A (100)-oriented surface of FeReO5 (C2/c) was studied in r2SCAN+U+rVV10, where its surface ionization potential (IP) equals 7.36 eV.

The (100) surface of RbKBi2O4 (C2) (9.8 Å film) was studied in DFT-HSE06, where its surface ionization potential (IP) equals 5.70 eV.

A (001)-oriented surface of BaSr2TiO5 (Immm) (Sr termination above 2 O, from the bulk band edges) was studied in DFT-r2SCAN, where its surface ionization potential (IP) equals 2.13 eV.

The (010) surface of Mg2GeO4 (Pbam) (13.5 Å film) was studied in DFT-r2SCAN, where its surface ionization potential (IP) equals 6.72 eV.

The (100) surface of Ba2ZnWO6 (Fm-3m) (ending in O over 2 Ba, from the bulk band edges) was studied in DFT-r2SCAN, where its surface ionization potential (IP) equals 4.09 eV.

A (001)-oriented surface of NaBr·2H2O (P21/c) (Na termination above H, from the bulk band edges) was studied in r2SCAN+rVV10, where its surface ionization potential (IP) equals 7.26 eV.

Within DFT (LDA), the (010) surface of Sr5N2S2 (C2/m) (7.3 Å film) is found to have a surface ionization potential (IP) of 2.43 eV.

A (011)-oriented surface of K2PtTe2 (Immm) (K termination above Te, from the bulk band edges) was studied in r2SCAN+rVV10, where its surface ionization potential (IP) equals 3.57 eV.

Within DFT-r2SCAN, a (110)-oriented surface of Sm3GaO6 (Cmc21) (remark: 4f levels left out) is found to have a surface ionization potential (IP) of 5.33 eV.

A (100)-oriented surface of CuSi2N3 (Cmc21) was studied in DFT-r2SCAN, where its surface ionization potential (IP) equals 5.57 eV.

Within HSEsol, a (001)-oriented surface of Gd2S3-type yttrium oxide (19.2 Å thick) is found to have a surface ionization potential (IP) of 4.95 eV.

A (111)-oriented surface of TmWO4Cl (P-1) (Tm termination above O, from the bulk band edges) was studied in DFT-HSE06 (remark: 4f levels left out), where its surface ionization potential (IP) equals 7.54 eV.

Within DFT-r2SCAN, the (10-1) surface of LaNb3O9 (P21/m) (ending in La over 2 O, from the bulk band edges) is found to have a surface ionization potential (IP) of 6.10 eV.

The (010) surface of Cu2ZnGeTeS3 (Cm) (ending in S over Cu, from the bulk band edges) was studied in DFT-HSE06, where its surface ionization potential (IP) equals 5.82 eV.

Within DFT-r2SCAN, a (001)-oriented surface of gallium tantalate (GaTaO4) (C2/m) (O termination above O and GaO, from the bulk band edges) is found to have a surface ionization potential (IP) of 7.31 eV.

Within DFT-r2SCAN, a (0001)-oriented surface of ScHfSbO6 (P312) is found to have a surface ionization potential (IP) of 8.52 eV.

The (111) surface of K2NaFeO3 (Cmme) (ending in KNa over O, from the bulk band edges) was studied in DFT-HSE06, where its surface ionization potential (IP) equals 4.06 eV.

Within r2SCAN+U, the (110) surface of Ni5SnO4(BO3)2 (Pnma) is found to have a surface ionization potential (IP) of 5.60 eV.

Within r2SCAN+D3(BJ), a 2D sheet of Lu2CAt2 (P-3m1) (layer count 2) is found to have a surface ionization potential (IP) of 4.37 eV.

A (100)-oriented surface of BeCd3S4 (I-42m) (14.0 Å thick) was studied in HSEsol, where its surface ionization potential (IP) equals 6.78 eV.

A (100)-oriented surface of SrCa(CO3)2 (Pmc21) (O termination above SrCO, from the bulk band edges) was studied in DFT-HSE06, where its surface ionization potential (IP) equals 8.08 eV.

Within DFT-r2SCAN, a (21-30)-oriented surface of stillwellite-type strontium borophosphate (O (out of BO2) termination above O (out of BO3), SrPO2 (out of Sr2BP2O2), O, SrP (out of SrPO), BO (out of BO2), O, 2 O (out of 3 O), O, BO3, SrBPO2 (out of Sr2BP2O2), O, SrP (out of SrPO) and BO2, from the bulk band edges) is found to have a surface ionization potential (IP) of 7.40 eV.

Within DFT-HSE06, a (100)-oriented surface of Dy4B4O11F2 (C2/c) (O termination above Dy, from the bulk band edges) (remark: 4f levels left out) is found to have a surface ionization potential (IP) of 7.56 eV.

A (010)-oriented surface of ZnSnSbP (Cc) (Zn termination above P, from the bulk band edges) was studied in DFT-HSE06, where its surface ionization potential (IP) equals 5.02 eV.

A (101)-oriented surface of aluminum oxyfluoride (AlOF) (Pnma) was studied in DFT-r2SCAN, where its surface ionization potential (IP) equals 9.37 eV.

A (001)-oriented surface of Ca4ScAsS4 (I4/mmm) was studied in DFT-r2SCAN, where its surface ionization potential (IP) equals 3.40 eV.

Within DFT-r2SCAN, a (100)-oriented surface of NiCoCr4S8 (F-43m) (Ni termination above Cr2S4, from the bulk band edges) is found to have a surface ionization potential (IP) of 5.47 eV.

A (11-20)-oriented surface of Ba2Mg12Sn7 (P-3) (a half-occupied layer of Ba2Sn termination above Mg, from the bulk band edges) was studied in DFT-r2SCAN, where its surface ionization potential (IP) equals 3.02 eV.

Within DFT-HSE06, a (110)-oriented surface of Ni2Ge3O8 (C2/m) (O termination above O and Ni, from the bulk band edges) is found to have a surface ionization potential (IP) of 8.26 eV.

A (001)-oriented surface of alpha-zinc pyrovanadate (Zn termination above O, from the bulk band edges) was studied in DFT-r2SCAN, where its surface ionization potential (IP) equals 7.05 eV.

Within DFT-HSE06, a (101)-oriented surface of MgP2 (P43212) (MgP termination above P, from the bulk band edges) is found to have a surface ionization potential (IP) of 5.57 eV.

The (001) surface of In2GaAlSe6 (C2/c) (7.9 Å film) was studied in DFT-HSE06, where its surface ionization potential (IP) equals 6.30 eV.